Simulation summary

1. Ir(111) on HfO2(−111) (baddeleyite structure): r2SCAN+rVV10 (remark: this method failed a lab check: a work of adhesion's change between two substrates) work of separation (WoS) 1.45 J m⁻², effective work of adhesion min(W_sep, 2γ_metal) 1.45 J m⁻², contact angle (CA) 120 °
2. CaMgC2O6 (10-14) covered by lithium (110): r2SCAN+rVV10 (remark: this method failed a lab check: work of separation) work of interfacial separation 0.45 J m⁻²
3. scheelite-structured barium tungstate (101) with a Cu3Au (111) overlayer: r2SCAN+rVV10 (remark: this method failed a lab check: a work of adhesion's change between two substrates) work of separation (WoS) 0.49 J m⁻², effective work of adhesion min(W_sep, 2γ_metal) 0.49 J m⁻², contact angle (CA) 134 °
4. iron diphosphide (010) covered by MgPdF6 (01-12): r2SCAN+rVV10 work of interfacial separation 2.25 J m⁻², shortest interatomic distance across the interface 1.57 angstrom, interface dipole Δ 2.09 eV
5. dysprosium oxide (110) covered by iridium (110): r2SCAN+rVV10 (remark: this method failed a lab check: work of separation) work of interfacial separation 2.47 J m⁻²
6. RbTmO2 (0001) covered by zinc telluride (110), fit 2: r2SCAN+rVV10 work of interfacial separation 0.241 J m⁻², shortest interatomic distance across the interface 3.67 angstrom, interface dipole Δ 1.80 eV
7. LuPd (111) covered by platinum (111): r2SCAN+rVV10 work of interfacial separation 4.18 J m⁻², shortest interatomic distance across the interface 2.62 angstrom, CPD 3.07 eV
8. indium fluoride (10-14) covered by CaZnF4 (001): r2SCAN+rVV10 work of interfacial separation 1.36 J m⁻², shortest interatomic distance across the interface 2.10 angstrom, interface dipole Δ -1.79 eV
9. HgCdTe2 (001) [zincblende (100)] covered by AgYTe2 (100): r2SCAN+rVV10 work of interfacial separation 0.240 J m⁻², shortest interatomic distance across the interface 3.15 angstrom, interface dipole Δ 0.412 eV
10. molybdenum (110) covered by dysprosium (0001): r2SCAN+rVV10 work of interfacial separation 3.56 J m⁻², shortest interatomic distance across the interface 2.77 angstrom, CPD -1.32 eV
11. Cmcm HfSi2(010) on Cmcm KCuO2(010): r2SCAN+rVV10 (remark: this method failed a lab check: work of separation) work of interfacial separation 3.55 J m⁻²
12. calcium fluoride (110) covered by Ca3SnO (110): r2SCAN+rVV10 work of interfacial separation 1.04 J m⁻², shortest interatomic distance across the interface 2.21 angstrom, interface dipole Δ 1.32 eV
13. P42/mnm IrO2(100) on Fm-3m Rh(110), fit 2: r2SCAN+rVV10 work of interfacial separation 3.05 J m⁻², shortest interatomic distance across the interface 1.96 angstrom, CPD 1.55 eV
14. gallium antimonide (110) covered by bismuth oxyselenide (103): r2SCAN+rVV10 work of interfacial separation 0.67 J m⁻², shortest interatomic distance across the interface 1.88 angstrom
15. iron trigallide (001) covered by scandium monoselenide (100): r2SCAN+rVV10 (remark: this method failed a lab check: work of separation) work of interfacial separation 1.32 J m⁻²
16. Si3Ge (112) [diamond structure (110)] covered by copper aluminum disulfide (110): r2SCAN+rVV10 work of interfacial separation 1.90 J m⁻², shortest interatomic distance across the interface 2.25 angstrom, interface dipole Δ -0.202 eV